crystal  functional  remark  result
amorphous S0.65Ge0.22Se0.13  r²SCAN+rVV10  a learned potential made the glass  average Ge Born effective charge Z* 2.42 e; average S Born effective charge Z* -0.74 e; average Se Born effective charge Z* -0.37 e
amorphous Se0.44Ge0.27As0.23S0.06  r²SCAN+rVV10  a learned potential made the glass  average As Born effective charge Z* 0.41 e; average Ge Born effective charge Z* 2.21 e; average S Born effective charge Z* -1.71 e; average Se Born effective charge Z* -1.37 e
amorphous Te0.63Sb0.23As0.07Ge0.07  r²SCAN+rVV10  a learned potential made the glass  average As Born effective charge Z* 0.89 e; average Ge Born effective charge Z* 2.24 e; average Sb Born effective charge Z* 3.60 e; average Te Born effective charge Z* -1.65 e
amorphous silicon magnesium oxynitride (Mg/(Si+Mg) = 0.42, N/(N+O) = 0.26)  r²SCAN+rVV10  a learned potential made the glass  average Mg Born effective charge Z* 2.05 e; average N Born effective charge Z* -2.13 e; average O Born effective charge Z* -1.81 e; average Si Born effective charge Z* 3.07 e
amorphous Al0.62Y0.31La0.07Ox  r²SCAN+rVV10  a learned potential made the glass  average Al Born effective charge Z* 2.70 e; average La Born effective charge Z* 3.93 e; average O Born effective charge Z* -2.05 e; average Y Born effective charge Z* 3.63 e
amorphous Si0.63Y0.25Al0.12O1.81  r²SCAN+rVV10  a learned potential made the glass  average Al Born effective charge Z* 2.73 e; average O Born effective charge Z* -1.79 e; average Si Born effective charge Z* 3.22 e; average Y Born effective charge Z* 3.58 e
amorphous Si0.79Ti0.16Mg0.05O1.95  r²SCAN+rVV10  a learned potential made the glass  average Mg Born effective charge Z* 2.07 e; average O Born effective charge Z* -1.71 e; average Si Born effective charge Z* 3.35 e; average Ti Born effective charge Z* 3.73 e